We ran LDA on Sr2TiSnO6 in P4mm, tetragonal and found that its volume of the unit cell is 123.4 Å³ and its number of formula units Z is 1.
When Zr2Fe2Al in C2/m, monoclinic is calculated with PBEsol, the volume of the conventional unit cell (10 atoms) is 157.3 Å³ and the volume per atom is 15.73 Å³.
We ran MACE-MPA-0 (machine-learned potential) on ScCo2Sn in P4/mmm, tetragonal and found that its cell volume is 59.55 Å³ and its number of atoms in the cell is 4.
We ran SCAN+rVV10 on In2SeBrCl3 in Fmm2 and found that its unit-cell volume is 857.0 Å³, its number of formula units Z is 4 and its volume per atom is 30.61 Å³.
When Ti5In3 in Cmmm, orthorhombic is calculated with PBEsol, the volume of the unit cell (Z = 2) is 288.6 Å³.
We ran GFN1-xTB (tight binding) on NbMoS4 in P-6m2, hexagonal and found that its unit cell volume (6 atoms) is 102.2 Å³.
When calcite-type SrCO3 in R-3c, rhombohedral is calculated with HSE06, the cell volume (hexagonal axes) is 434.7 Å³ and the number of formula units Z is 6.
When KSnF3 in Pm-3m, cubic is calculated with PBE, the volume of the conventional unit cell is 103.9 Å³ and the number of formula units Z is 1.
When RbCdSbBr5Cl in P1, triclinic is calculated with optPBE-vdW (remark: doubtful: it relaxed to a cell whose proportions differ from the given one's by over 8%), the unit-cell volume (9 atoms) is 325.6 Å³.
When Cs4Ca4AsPSb2 in Ama2 is calculated with PBEsol, the unit cell volume is 1845 Å³ and the number of atoms in the cell is 48.
When SrHf7O15 in P-1 is calculated with r2SCAN, the volume of the unit cell (Z = 2) is 552.9 Å³.
When MgTi2Pt2 in P4/mbm is calculated with PBEsol, the unit-cell volume is 165.1 Å³ and the number of formula units Z is 2.
When Ca2SnSe3 in P-3m1, trigonal is calculated with HSE06, the unit cell volume (Z = 1) is 161.3 Å³.
When Rb4NaPu3O8 in R-3m, rhombohedral is calculated with r2SCAN, the unit cell volume (hexagonal axes, 48 atoms) is 853.9 Å³.
We ran r²SCAN+rVV10 on Ni2RhSe6 in C2/m, monoclinic and found that its unit cell volume (Z = 2) is 333.5 Å³.
We ran PBE on K6BiSbS8 in Cm and found that its volume of the conventional unit cell is 987.8 Å³ and its number of formula units Z is 2.
When InGa3S4 in P3m1, trigonal is calculated with PET-OMat-S+D3(BJ) (machine-learned potential), the conventional cell volume is 180.3 Å³ and the number of formula units Z is 1.
We ran PET-OMAD-S (machine-learned potential) on rock-salt CsF in Fm-3m and found that its cell volume is 210.2 Å³ and its number of formula units Z is 4.
We ran PET-OMAD-S (machine-learned potential) on TaNb2Ge2 in P4/mbm, tetragonal and found that its conventional cell volume (10 atoms) is 162.8 Å³ and its volume per atom is 16.28 Å³.
We ran PET-OMAD-S+D3(BJ) (machine-learned potential) on BeZn4S4Se in R3m, rhombohedral and found that its cell volume V (hexagonal axes, 30 atoms) is 548.8 Å³.
We ran SevenNet-l3i5 (machine-learned potential) on Ba2SmCu3O6 in P4/mmm, tetragonal and found that its cell volume V is 185.9 Å³ and its number of atoms in the cell is 12.
We ran r2SCAN on CaF2 in Fm-3m and found that its volume of the conventional unit cell is 160.0 Å³, its number of atoms in the cell is 12 and its volume per atom is 13.34 Å³.
When VMnGa2 in F-43m, cubic is calculated with MACE-MPA-0 (machine-learned potential), the unit-cell volume (Z = 4) is 218.1 Å³.
We ran r2SCAN on Mn2P3 in Pcca and found that its cell volume V is 261.4 Å³ and its number of atoms in the cell is 20.
When Li2WSe4 in I-4, tetragonal is calculated with r²SCAN+rVV10, the unit-cell volume is 357.8 Å³ and the number of formula units Z is 2.
We ran MACE-MPA-0 (machine-learned potential) on Mg3Cd2Se5 in R-3m, rhombohedral and found that its unit cell volume (hexagonal axes) is 661.1 Å³, its number of formula units Z is 3 and its volume per atom is 22.04 Å³.
When Au4In2Sb in R-3m, rhombohedral is calculated with PBEsol, the volume of the unit cell (hexagonal axes, 21 atoms) is 446.3 Å³.
When Cu2AsTe4 in P-42m is calculated with r²SCAN+rVV10, the cell volume V (7 atoms) is 193.1 Å³.
When TaV3B4 in Pmm2, orthorhombic is calculated with PBE, the volume of the conventional unit cell (Z = 1) is 77.68 Å³.
We ran r²SCAN+rVV10 on Li2CeCl6 in P-31m, trigonal and found that its unit-cell volume (Z = 1) is 215.1 Å³.
We ran PBEsol on Li2SrCaBi2 in P-3m1 and found that its conventional cell volume is 160.5 Å³, its number of atoms in the cell is 6 and its volume per atom is 26.75 Å³.
When Sn5SiN8 in R-3m is calculated with PET-OMAD-S+D3(BJ) (machine-learned potential), the unit cell volume (hexagonal axes) is 508.6 Å³ and the number of atoms in the cell is 42.